With LAK, we obtain for KBa2BiO5 (space group Immm) (-1.5% biaxial strain in the (010) plane, other dimensions held) an energy difference ΔE with respect to the unstrained lattice of 6.306 meV per atom and an average in-plane stress (tensile positive) of -3.223 GPa. Calculations on trigonal Ba3 Mo1 Nb2 O9 (space group P-3m1) (600 K) with r2SCAN+U yield a cubic force at classical thermal amplitudes (% of harmonic) of 21, a percentage contribution of four-phonon processes to the scattering of heat-carrying phonons of 10 and a percentage of κ_lat carried by phonon coherences of 15. With r2SCAN shifted to the HSE06 gap, we obtain for orthorhombic Cu3 Li1 O2 (space group Ibam) a calculated absorption threshold measured from the band-gap energy of 0.32 eV, a photon energy hν at the 10 per micron onset of direct absorption of 2.83 eV, an α_dir(589 nm) of 0.62 per μm and a maximum theoretical PV efficiency for a 0.5-micrometer-thick absorber (direct absorption only) of 16.1 %. Calculations on orthorhombic Al1 Cu1 S1 Se1 (space group I2_12_12_1) with r2SCAN meta-GGA yield a largest ωLO among the polar modes of 454 cm⁻¹. With r2SCAN meta-GGA, we obtain for tetragonal Mg1 N5 Ti4 (space group I4/m) a density of 5.00 g cm⁻³, an E_compound − E_competing phases of -2 meV per atom, a cohesive energy of the solid of 6.25 eV per atom and a total DOS at the Fermi energy of 0.26 per eV per atom. Calculations on tetragonal Ag1 Ba2 Nb3 O10 (space group I-4m2) with HSE06 hybrid DFT yield a calculated VBM–CBM gap of 2.4 eV. Calculations on tetragonal Ga4 Sb2 Sn1 Te1 (space group I-42m) with r2SCAN+rVV10 yield a K/G of 1.67, a longitudinal elastic wave velocity (vl) of 4.08 km s⁻¹, a transverse sound velocity of 2.35 km s⁻¹, a Debye-averaged speed of sound of 2.61 km s⁻¹, a Debye temperature θD of 253 K and a minimum lattice thermal conductivity κ_min of 0.52 W m-1 K-1. With HSE06 hybrid DFT, we obtain for the H(i) defect in orthorhombic ordered ZnTe0.8S0.2 (space group Imm2) an ε(+/-) − Ev of 1.11 eV and an Ec − ε(+/-) of 0.86 eV. With r2SCAN meta-GGA, we obtain for cubic Rh1 Ru1 Sn1 Zn1 (space group F-43m) a DOS(EF) (with SOC) of 0.28 per eV per atom. With HSE06 hybrid DFT, we obtain for tetragonal Pd8 Zr1 (space group I4/mmm) a N(E) within ~0.4 eV of EF of 0.612 states/eV per atom. With r2SCAN meta-GGA, we obtain for monoclinic Co1 Y1 Zn1 (space group C2/m) a Drude plasma frequency of 3.31 eV, a root mean square (RMS) electron velocity on the Fermi surface of 3.63 ×10⁵ m/s, a figure of merit ρ0λ of 18.5 ×10⁻¹⁶ Ω m², a minimum plasma energy ħω_p of 2.78 eV, a maximum plasma frequency of 4.05 eV and a ρλ product along the best axis of 13.3 ×10⁻¹⁶ Ω m². Calculations on Mn3CdGe2 (space group P6/mmm) with SevenNet-0 (machine-learned potential) yield a heat of formation of 0.0 eV per atom. Calculations on triclinic Cr1 Mg1 O7 P2 (space group P-1) with r2SCAN+U yield a paramagnetic Curie–Weiss temperature of 0.88 K. Calculations on Pnma YScO3(100) grown on Pm-3m LaAlO3(110) with r2SCAN+rVV10 yield an ideal work of separation of 3.23 J/m², a minimum interfacial distance of 1.93 Å and a dipole-induced potential shift at the interface of -0.48 eV. With SevenNet-0 (machine-learned potential), we obtain for monoclinic Ba5 S1 Se1 Te3 (space group Cm) a heat of formation of -1.9 eV per atom. Calculations on Fe2MoO6 (space group R3m) with r2SCAN+U yield a net spin moment of 0.0 μ_B/atom.